Simulation summary

tetragonal Ba₂ZnBi₅ (I4mm) by r²SCAN+rVV10 → unscreened free-carrier plasma energy ħω_p 4.55 eV, smallest eigenvalue of the unscreened plasma frequency tensor 3.47 eV, lowest plasmon energy 10.26 eV, localised surface plasmon Q factor (−ε1/ε2) for 633 nm light 1.0, solar absorptance at zero transmittance 33 %, luminous transmittance of a 10 nm thick film 36 %
tetragonal Ti₂CuPd₅ (I4/mmm) by EAM (force field) → bulk elastic modulus 136 GPa
Tb6IrI10 (P-1) by r²SCAN+rVV10 shifted to the HSE06 gap → RI at 589 nm (vibration direction 6° from a) 2.18, 589 nm refractive index along an indicatrix axis inclined at 16° to b 2.53, n (λ = 589 nm, E nearly ⊥ ab) 2.70
Mg2ZnIn (P4/mmm), (100) surface, ending in half a plane of ZnIn over 2 Mg by r²SCAN → E_vac − EF 4.00 eV
hexagonal RbMg(CO₃)F (P6̄2m) by r²SCAN → max. thickness-shear k² 0.3 %, thin-film piezo coefficient e31f (max.) 0.13 C/m², maximum piezoelectric energy-harvesting figure of merit (FOM) 0.28 GPa
monoclinic Mg₂CdSe₃ (Cc) by strained cells' stresses (r²SCAN+rVV10) → AMSET input longitudinal modulus 73 GPa
rhombohedral CuAu₃Te₂ (R3̄m) by r²SCAN and r²SCAN+rVV10 (remark: has imaginary modes) → electronic dielectric constant 11.6, refractive index n 3.40, birefringence Δn 0.126, reflectivity below the band gap 0.298, αel 29.9 Å³ per formula unit, ωLO,max 213 1/cm
orthorhombic lead cyanamide (001) surface (Pnma) by band alignment in G0W0 (on r²SCAN's bands) → IP (G0W0, most stable surface) 5.57 eV, E_vac − E_CBM (G_0W_0) 2.62 eV
monoclinic Ca₈PtZn₂ (C2/m) by r²SCAN → L* 81, redness (a*) -1, CIE 1976 b* coordinate 6, chroma in the CIE L*a*b* colour space 6
RbDyS2 (R-3m), at 300 K by r²SCAN+rVV10 → a-axis lattice thermal conductivity 5.5 W/m·K, lattice thermal conductivity along the b axis 5.5 W/m·K, LTC along the c-axis 3.0 W/m·K
chalcopyrite ZnGeSb₂ (I4̄2d), conduction electrons by HSE06 + spin-orbit coupling → Seebeck coefficient (1e+18 cm⁻³ doping, 600 K) -494 μV K⁻¹, Seebeck coefficient (1e+19 cm⁻³ doping, 600 K) -328 μV K⁻¹, Seebeck coefficient (1e+20 cm⁻³ doping, 600 K) -168 μV K⁻¹, Seebeck coefficient (1e+21 cm⁻³ doping, 600 K) -65 μV K⁻¹
tetragonal HfNbAg (P4/nmm), partner: Ru(0001), face: (1 1 0) by r²SCAN → r2SCAN work of adhesion to Ru(0001) 4.01 J/m^2, r2SCAN wetting ratio with Ru(0001) 0.712, r²SCAN-calculated excess energy per unit area of the interface with Ru(0001) 0.63 J/m^2
Hf2Si (I4/mcm), Hf and Si on each other's sites, charge: 0 by r²SCAN → ΔE for site exchange of a nearby atom pair 4.97 eV
tetragonal Cu₂MnGeS₄ (I4̄2m) by r²SCAN → 1D u_rms(Cu) at 0 K 0.053 Å, 1D u_rms(Mn) at 0 K 0.051 Å, 1D u_rms(Ge) at 0 K 0.041 Å, 1D u_rms(S) at 0 K 0.050 Å
orthorhombic V₆MnCo (Cmmm), pressure: 7.5 GPa by PBEsol → average volume per atom 11.6 Å³ per atom
Na2SrSnS4 (R3c) by r²SCAN → ratio of bulk modulus to shear modulus 1.80, longitudinal sound velocity 4.06 km s⁻¹, speed of sound (transverse waves) 2.29 km s⁻¹, average sound speed v_avg 2.55 km s⁻¹, Debye temp. 261 K, amorphous limit of the lattice thermal conductivity 0.57 W/m·K
BaAmO3 (C2/c) by HSE06 → calculated direct band gap 2.68 eV
SrY2Pd3 (P4/mmm) by r²SCAN → elastic modulus c11 117 GPa, elastic modulus c12 47.3 GPa, elastic modulus c13 44.9 GPa, elastic modulus c33 117 GPa, elastic modulus c44 21.0 GPa, elastic modulus c66 28.5 GPa
Li3NbO4 (I4/mmm), -0.75% biaxial strain in the (110) plane by PBEsol → strain energy Es 0.732 meV per atom, average in-plane normal stress (+ tensile, − compressive) -1.786 GPa
monoclinic C₂H₆O₂N₄ (P2₁/c) by r²SCAN+rVV10 → enthalpy of formation -0.35 eV atom⁻¹
wurtzite GaN (P63mc), Be on Ga's site next to Li on Ga's site by r²SCAN → binding energy of the complex (positive = bound) for Be(Ga)⁻ + Li(Ga)⁻ -> (Be(Ga)–Li(Ga))²⁻ -0.09 eV, binding energy of the complex (positive = bound) for Be(Ga)⁻ + Li(Ga)²⁻ -> (Be(Ga)–Li(Ga))³⁻ -0.90 eV
KAuSe (Cmcm), holes by r²SCAN + spin-orbit coupling → peak relaxation-time-normalized power factor at 300 K 8.5 ×10¹⁰ W/(m K² s), peak relaxation-time-normalized power factor at 600 K 21 ×10¹⁰ W/(m K² s), peak relaxation-time-normalized power factor at 900 K 31 ×10¹⁰ W/(m K² s)
rock-salt indium arsenide (110) surface, t_film = 12.0 Å by HSE06 → density of states within about 0.2 eV of the Fermi energy 0.377 states/eV per atom
monoclinic AlMoF₆ (P2₁/c) by r²SCAN+U+rVV10 (remark: the magnetic order is undecided) → maximum magnetic moment on an individual atom 1.77 μ_B, Js 0.36 T, energy of the lowest non-ferromagnetic order relative to the ferromagnetic state 0.0 meV per magnetic atom